Calculated properties

Li2GeO3 [Aem2] by r²SCAN => unit cell volume 263.8 Å³, number of formula units Z 4, volume per atom 10.99 Å³
MnFeB3 [Cmcm] by r²SCAN => unit cell volume 157.6 Å³, number of atoms in the cell 20
Ba4Mg4Ag4Al3Ga [R3m] by PET-OMAD-S (machine-learned potential) => unit cell volume (hexagonal axes, 48 atoms) 1361 Å³
PbSnO2 [P4mm] by LDA => unit cell volume (Z = 1) 71.58 Å³
chalcopyrite AgAlSe2 by PBEsol => unit cell volume (16 atoms) 385.2 Å³, volume per atom 24.08 Å³
GeS2 [P6_3/mmc] by r2SCAN+D3(BJ) => unit cell volume (6 atoms) 111.6 Å³
hexagonal WSi2 [P6_222] by PBEsol => unit cell volume 119.9 Å³, number of formula units Z 3, volume per atom 13.32 Å³
KNaGdTaO5 [P4/nmm] by r²SCAN => unit cell volume (Z = 2) 263.7 Å³
Cr4C3N [P-6m2] by r²SCAN => unit cell volume (8 atoms) 64.72 Å³
Zn2InSb2 [I4/mmm] by vdW-DF3-opt1 => unit cell volume 241.7 Å³, number of formula units Z 2, volume per atom 24.17 Å³
LaF3 [Pmmn] by PBEsol => unit cell volume (8 atoms) 103.5 Å³
CoAg3Al6 [P3m1] by r²SCAN => unit cell volume (10 atoms) 163.7 Å³